Calculated properties

Ti6PtSb (Pm-3) by the RPA on formation and cohesion (on r2SCAN's orbitals) → RPA atomization energy per atom 5.00 eV atom⁻¹
YRhF6 (R-3), absolute temperature 300 K by r²SCAN → single-grain lattice thermal conductivity κl (a axis, 100 nm grain) 1.9 W/m-K, lattice thermal conductivity κL of an individual 100 nm crystallite along the b axis 1.9 W/m-K, single-grain lattice thermal conductivity κl (c axis, 100 nm grain) 2.8 W/m-K
TlNiRu2O8 (C2/m) by r2SCAN+U → Drude plasma energy ħΩ_p 0.86 eV, rms band velocity at the Fermi level 1.38 ×10⁵ m/s, interconnect figure of merit ρλ 100 ×10⁻¹⁶ Ω m², minimum unscreened plasma frequency 0.56 eV, largest intraband plasma frequency 0.97 eV, resistivity–mean free path product along the best axis 81.0 ×10⁻¹⁶ Ω m²
Rb3Na3CdBr8 (R-3m) by HSE → theoretical smallest valence-to-conduction band separation at the same k-point 4.58 eV, theoretical Eg^SOC 4.49 eV
Cu2InGaS4 (I-42m) by r2SCAN with spin–orbit coupling (remark: The undoped crystal's own electrons and holes change the coefficient by 10 μV/K or more up to 10¹⁸ per cm³ at 600 K and up to 10¹⁹ at 900 K, and the second set's often at heavier doping and lower temperature too. Those values, of which some even have their sign reversed, hang on the gap, and on giving electrons and holes the same relaxation time. r2SCAN usually makes a gap too narrow. HSE06 gives these bands a gap of 1.42 eV) → S (undoped, τ ∝ 1/DOS, 300 K) -948 uV/K, S (undoped, τ ∝ 1/DOS, 600 K) -462 uV/K, S (undoped, τ ∝ 1/DOS, 900 K) -296 uV/K
TaWO6 (Fm-3m) by r²SCAN → logarithmic volume derivative of the magnetic moment 0.58, incompressibility K 228 GPa
LaAuSe2 (C2/m), -3% biaxial strain in the (001) plane by GGA-PBEsol → lowest zone-centre optic mode frequency (negative when imaginary) 16.44 cm⁻¹
Sc5AgIn4 (P4/mmm) by r²SCAN → stiffness coefficient c11 92.9 GPa, stiffness coefficient c12 58.3 GPa, stiffness coefficient c13 67.5 GPa, stiffness coefficient c33 93.8 GPa, stiffness coefficient c44 60.9 GPa, stiffness coefficient c66 51.2 GPa